r²SCAN run on Ir2ScBa3O9 [P-3m1, #164] finished: total magnetic moment = 3.0 μB/formula unit
GGA-PBEsol run on TiF2 [Fm-3m, #225] (remark: other calculations of this phase find no net moment) finished: total magnetic moment per formula unit = 2.00 μB
r2SCAN+D3 run on Te11Cl2 [C2, #5] finished: magnetic moment = 0.00 μB per formula unit
r2SCAN+rVV10 run on CrCuBr4 [P2/m, #10] (remark: another spin order may be lower) finished: magnetic moment = 3.0 μB per formula unit
LDA+SOC run on Mn3FeNi2 [P4/mmm] (remark: another spin order may be lower) finished: total magnetic moment per formula unit = 11.12 μB
rev-vdW-DF2 run on CdAsI [Cmcm, #63] finished: magnetic moment = 0.00 μB/formula unit
rVV10 run on PdFeAs [P4/nmm, #129] finished: net magnetic moment = 1.01 μB per formula unit
r²SCAN run on CuNi6O8 [Fm-3m, #225] finished: magnetic moment = 1.01 μB/formula unit
r²SCAN run on GdIr2Si2 [P4/nmm] finished: magnetic moment = 0.00 μB/formula unit
r2SCAN+rVV10 run on ZnCd2Hg2Te5 [C2, #5] finished: total magnetic moment = 0.00 μB/formula unit
LDA run on MnFe2Pd3 [P4/mmm] (remark: not the ground state) finished: total magnetic moment per formula unit = 10.53 μB
r2SCAN+U run on NiPr2O4 [I4/mmm, #139] (remark: 4f moments left out) finished: magnetic moment per formula unit = 0.00 μB
r²SCAN run on Pt4SmBa [F-43m, #216] (remark: other calculations of this phase find no net moment) finished: total magnetic moment per formula unit = 5.86 μB
r²SCAN run on AlAgTi2 [P4/mmm, #123] finished: net moment = 0.00 μB/formula unit
GGA-PBE run on ZrSi3C4 [P3m1] finished: magnetic moment = 0.00 μB/formula unit
r2SCAN+U run on Co2Tl2KF7 [C2, #5] finished: magnetic moment per formula unit = 0.00 μB
r²SCAN run on SrCoGa6 [P4/mmm] finished: net magnetic moment = 0.00 μB per formula unit
r²SCAN run on RuUSb2 [P4/nmm, #129] finished: magnetic moment per formula unit = 0.00 μB
r²SCAN run on TiV2Ru5Ge2 [R-3m] finished: total magnetic moment per formula unit = 0.00 μB
r2SCAN+U run on VCeSbO6 [P-31c, #163] finished: total magnetic moment per formula unit = 2.00 μB
GGA-PBEsol run on CrFe3N4 [Pc] (remark: another spin order may be lower) finished: total spin moment = 0.84 μB per formula unit
r²SCAN run on TaRuNa2O6 [P21/m, #11] finished: magnetic moment = 0.00 μB per formula unit
r2SCAN+U run on Fe3CrSn2P6O24 [R3, #146] finished: net moment = 2.00 μB/formula unit
r²SCAN run on Ba3FeRu2O9 [P63/mmc] finished: magnetic moment = 0.00 μB/formula unit
r2SCAN+rVV10 run on SnMg2Se4 [Cmmm, #65] finished: total magnetic moment = 0.00 μB/formula unit
r²SCAN run on Ta8CN7 [Fm-3m, #225] finished: net magnetic moment = 0.00 μB/formula unit
r²SCAN run on Ni7Hf2 [C2/m, #12] finished: total magnetic moment per formula unit = 0.00 μB
r2SCAN+rVV10 run on Pb3S [C2/m, #12] finished: magnetic moment = 0.00 μB per formula unit
r2SCAN+rVV10 run on HgLiCsCl4 [Ama2, #40] finished: net magnetic moment = 0.00 μB/formula unit
r²SCAN run on Ba3SO6 [Fm-3m] finished: magnetic moment = 0.00 μB per formula unit
HSE12 run on CuCo3W2 [R-3m, #166] (remark: another spin order may be lower) finished: total magnetic moment = 6.96 μB per formula unit
r²SCAN run on In3ZrMg2 [Cmmm, #65] finished: magnetic moment = 0.00 μB per formula unit